DFT results

* I<sub>2</sub>Pt [No. 12]: r²SCAN+D4 cell volume (6 atoms) 208.8 Å³
* Si<sub>3</sub>Sn [No. 51]: LDA volume of the unit cell 179.2 Å³, number of formula units Z 2
* CaGaPtY [No. 38]: r²SCAN-L conventional cell volume 188.2 Å³, number of formula units Z 2
* CsFe2P2 [I4/mmm]: PET-OMat-S (machine-learned potential) unit-cell volume 206.8 Å³, number of formula units Z 2, volume per atom 20.68 Å³
* CN<sub>2</sub>Ta<sub>3</sub> [No. 38]: PBE conventional cell volume 132.4 Å³, number of atoms in the cell 12, volume per atom 11.03 Å³
* AuCo<sub>7</sub> [No. 225]: r²SCAN+rVV10 conventional cell volume (Z = 4) 371.7 Å³, volume per atom 11.62 Å³
* ordered Hg<sub>0.25</sub>Mg<sub>0.75</sub>Se [No. 215]: r2SCAN unit cell volume 216.3 Å³, number of atoms in the cell 8, volume per atom 27.04 Å³
* Bi<sub>8</sub>Co<sub>5</sub>CuIr<sub>4</sub>Sn<sub>2</sub>Zr<sub>10</sub> [No. 81]: r2SCAN volume of the unit cell (30 atoms) 624.0 Å³
* CrTe<sub>2</sub> [No. 205]: r2SCAN unit cell volume (Z = 4) 305.2 Å³
* Nb<sub>3</sub>P<sub>4</sub>Ti [No. 25]: r2SCAN unit cell volume 122.3 Å³, number of formula units Z 1
* CuW [No. 129]: EAM (force field) (remark: doubtful: it relaxed to a cell whose proportions differ from the given one's by over 8%) volume of the unit cell 58.18 Å³, number of atoms in the cell 4, volume per atom 14.54 Å³
* CoCu<sub>2</sub>Ni [No. 65]: PBE volume of the unit cell (8 atoms) 91.54 Å³
* Cu2CdSiS2Te2 [C2]: r2SCAN conventional cell volume (16 atoms) 371.5 Å³
* monoclinic NaVO(AsO₄) [P2₁/c]: r²SCAN+U volume of the conventional unit cell 377.3 Å³, number of formula units Z 4
* FeSi<sub>2</sub>Ti<sub>2</sub> [No. 71]: HSE06 volume of the conventional unit cell 135.1 Å³, number of formula units Z 2
* FLi<sub>2</sub>Te<sub>2</sub>Y [No. 65]: PET-MAD-S 1.6 (machine-learned potential) conventional cell volume 322.1 Å³, number of atoms in the cell 12, volume per atom 26.84 Å³
* BrCs<sub>2</sub>I<sub>3</sub>Sn [No. 107]: HSE06 unit cell volume (14 atoms) 729.7 Å³
* RhSbSe [No. 198]: TM volume of the unit cell (Z = 4) 235.6 Å³, volume per atom 19.64 Å³
* HfOSe [P4/nmm]: HSE06 unit-cell volume 86.64 Å³, number of atoms in the cell 6, volume per atom 14.44 Å³
* brannerite-type CdO<sub>6</sub>V<sub>2</sub> [No. 12]: r²SCAN+rVV10 volume of the unit cell 210.6 Å³, number of atoms in the cell 18, volume per atom 11.70 Å³
* O<sub>3</sub>P<sub>2</sub> [No. 56]: PET-OMAD-S+D3(BJ) (machine-learned potential) unit-cell volume (20 atoms) 259.6 Å³
* MgPbS<sub>2</sub> [No. 122]: WC cell volume (16 atoms) 456.2 Å³
* AsGa<sub>4</sub>P<sub>2</sub>Sb [No. 121]: PBEsol unit cell volume 362.4 Å³, number of formula units Z 2, volume per atom 22.65 Å³
* HgZn3Se3Te [P3m1]: Stillinger-Weber (force field) unit cell volume (8 atoms) 201.3 Å³